Simulation summary

N4Sc5 [R-3m, rhombohedral] by r²SCAN → mean Bader atomic volume of scandium 10.5 Å³, mean Bader atomic volume of nitrogen 14.4 Å³
O5PV [C2/c, monoclinic] by r²SCAN → mean Bader atomic volume of vanadium 6.1 Å³, mean Bader atomic volume of phosphorus 2.7 Å³, mean Bader atomic volume of oxygen 13.9 Å³
Rb3ReO5 [P3121] by r²SCAN → mean Bader atomic volume of rubidium 25.8 Å³, mean Bader atomic volume of rhenium 10.5 Å³, mean Bader atomic volume of oxygen 17.4 Å³
CHfInZr2 [P4/mmm, tetragonal] by r²SCAN → mean Bader atomic volume of hafnium 16.8 Å³, mean Bader atomic volume of zirconium 16.0 Å³, mean Bader atomic volume of indium 30.3 Å³, mean Bader atomic volume of carbon 14.8 Å³